Computed values

formula  space group  case  method  remark  result
Rb2U3NpO12  C2/m  -  r2SCAN+U  -  total magnetic moment per atom 0.06 μ_B/atom
CaNi6Sn6  Immm  -  r²SCAN  -  DOS(E_F) 0.59 per eV per atom
BaCaNH  P6_3mc  -  vdW-DF-cx  doubtful  conduction-band effective mass 3.02 m_0
SrZn2F6  P-31m  -  r²SCAN  -  vibrational contribution to the free energy at 50 K 44 meV atom⁻¹; vibrational contribution to the free energy at 100 K 41 meV atom⁻¹; vibrational contribution to the free energy at 200 K 26 meV atom⁻¹; vibrational contribution to the free energy at 298 K 3 meV atom⁻¹; vibrational contribution to the free energy at 600 K -111 meV atom⁻¹; vibrational contribution to the free energy at 1000 K -320 meV atom⁻¹
RuCu2O5  I4mm  -0.8% biaxial strain parallel to (001)  rev-vdW-DF2  -  cell parameter a 5.381 Å; c 9.177 Å; calculated density 3.852 g/cm3; mean nearest-neighbour (NN) spacing 1.848 Å; shortest Cu–neighbor distance in the first coordination shell 1.923 Å; largest Cu–ligand distance in the first coordination shell 1.923 Å
PrPt3B  P4mm  -  HSE  -  intrinsic charge-carrier density (n_i, 300 K) 2e+21 cm^-3; intrinsic charge-carrier density (n_i, 600 K) 2e+21 cm^-3; intrinsic charge-carrier density (n_i, 900 K) 2e+21 cm^-3
Co2FeF6  C2/m  -  r2SCAN+U  -  elastic stiffness C11 163 GPa; elastic stiffness C12 96.0 GPa; elastic stiffness C13 85.5 GPa; elastic stiffness C22 155 GPa; elastic stiffness C23 82.3 GPa; elastic stiffness C33 99.6 GPa
NiCr(PO4)2  P2_1/m  -  HSE  -  computed E_g (direct) 1.69 eV
LaWFe11  Imm2  -  r²SCAN  -  DOS(E_F) 0.64 per eV per atom
Sr2NbO3N  Cmcm  hole-type charge carriers  HSE06 + spin-orbit coupling  -  maximum power factor divided by relaxation time at 300 K 10 ×10¹⁰ W/(m K² s); maximum power factor divided by relaxation time at 600 K 19 ×10¹⁰ W/(m K² s); maximum power factor divided by relaxation time at 900 K 28 ×10¹⁰ W/(m K² s)
interface between VPt2 and AlGaN2(0001)  -  -  r²SCAN  -  interface energy per unit area 1.80 J m-2
Ba2Nb4O7  I4/mmm  -  r²SCAN  -  calculated density 6.14 g/cm3; signed distance to the hull of all other phases (positive above) 417 meV atom⁻¹; cohesive energy (E_coh) 6.16 eV/atom; DOS at the Fermi level 0.34 per eV per atom
Cs4FeRuO6  C2  temperature: 300  HSE  without scattering by spins  κ_L along the highest-κ_L direction (BTE, HSE06, 300 K) 0.91 W m⁻¹ K⁻¹; direction-averaged LTC in the isotopically pure limit at 300 K (phonon BTE at the HSE06 level) 0.60 W m⁻¹ K⁻¹; phonon thermal conductivity along a at 300 K from the BTE with HSE06 force constants 0.50 W m⁻¹ K⁻¹; lattice contribution to the thermal conductivity along b at 300 K (Boltzmann transport, HSE06 hybrid functional) 0.41 W m⁻¹ K⁻¹; c-axis lattice thermal conductivity at 300 K from the Boltzmann transport equation with HSE06 0.91 W m⁻¹ K⁻¹
BiSb3  Pmm2  -  r2SCAN+rVV10  -  average QTAIM charge of Bi 0.23 e; average QTAIM charge of Sb -0.08 e
Zr2TiCo2Si3  Cmc2_1  -  GGA-PBEsol  -  electronic density of states near the Fermi level (within about 0.4 eV) 0.782 states/eV per atom
Ti2TaMoC3  P-1  P-1 ordering, 80% unlike pairs  r2SCAN+D3(BJ)-ATM  doubtful: it includes the strain energy of another functional's geometry  E_f -0.75 eV/atom